Simulation summary

According to r²SCAN+rVV10, Rb3AuClF [No. 11] has an energy above hull of 63 meV/atom, a cohesive energy of 3.17 eV/atom, a density of 4.36 g/cm³ and a formation energy with spin-orbit coupling of -1.734 eV/atom.
At the r2SCAN level, KLi3Pa2S6 [No. 12] shows an energy above hull of 77 meV/atom, a cohesive energy of 4.69 eV/atom, a density of 4.05 g/cm³ and a formation energy with spin-orbit coupling of -1.670 eV/atom.
At the r²SCAN+rVV10 level, C7H5CuN6S [No. 14] shows an energy above hull of 270 meV/atom, a cohesive energy of 4.99 eV/atom and a density of 2.04 g/cm³.
According to r²SCAN+rVV10, Cs4HClF2 [No. 10] has an energy above hull of 37 meV/atom, a cohesive energy of 3.15 eV/atom and a density of 4.03 g/cm³.
At the r²SCAN+U level, Li4Cr3Nb2V3O16 [No. 8] shows an energy above hull of 6 meV/atom and a density of 4.50 g/cm³.
According to r2SCAN, Li2IrAgH6 [P-3m1] has an energy above hull of 41 meV/atom, a cohesive energy of 3.03 eV/atom, a density of 4.96 g/cm³ and a formation energy with spin-orbit coupling of -0.315 eV/atom.
At the r2SCAN level, Mg3CrTa3N8 [No. 166] shows an energy above hull of 83 meV/atom, a cohesive energy of 5.88 eV/atom, a density of 7.97 g/cm³ and a formation energy with spin-orbit coupling of -1.163 eV/atom.
At the r²SCAN+rVV10 level, MnZrSe3 [No. 11] shows an energy above hull of 39 meV/atom, a cohesive energy of 4.78 eV/atom and a density of 5.45 g/cm³.